Simulation summary

Task: estimate the DFT (PBEsol) result for BaH2 (Pnma).
Answer: cell volume V (Z = 4) 210.0 Å³

Task: estimate the DFT (PBEsol) result for Sc3Zn2Ga (P4/mmm).
Answer: cell volume V (Z = 1) 108.1 Å³

Q: What does DFT-LDA give for MgHfAsP (P2/m, No. 10)?
A: The cell volume V (Z = 2) is 150.5 Å³.

Q: What does SevenNet-l3i5 (machine-learned potential) give for LuGaO3 (P63cm)?
A: The cell volume V is 361.4 Å³ and the number of atoms in the cell is 30.

Q: What does PET-OMAD-S (machine-learned potential) give for MgBNi3 (Pm-3m, No. 221)?
A: The cell volume V is 55.73 Å³ and the number of formula units Z is 1.

Q: What does DFT-LDA give for LuNi2B2C (I4/mmm, No. 139)?
A: The cell volume V is 119.5 Å³ and the number of atoms in the cell is 12.

Q: What does PET-OMat-S (machine-learned potential) give for Zn3CdSeS2Te (Cm)?
A: The cell volume V (16 atoms) is 396.5 Å³.

Task: estimate the DFT (PBEsol) result for CsVBr6 (C2/m).
Answer: cell volume V (Z = 2) 538.4 Å³

Q: What does N12 give for chalcopyrite MgGeSb2?
A: The cell volume V is 494.5 Å³ and the number of atoms in the cell is 16.

Q: What does EAM (force field) give for Mg5Co (P4/mmm, No. 123) (remark: doubtful: it relaxed to a cell whose proportions differ from the given one's by over 8%)?
A: The cell volume V (Z = 1) is 124.3 Å³.

Q: What does PET-OMat-S (machine-learned potential) give for TiRuP (P-62m, No. 189)?
A: The cell volume V (9 atoms) is 124.2 Å³.

Q: What does HSE06 hybrid DFT give for CdInPS (R3m, No. 160)?
A: The cell volume V (hexagonal axes, 12 atoms) is 307.5 Å³.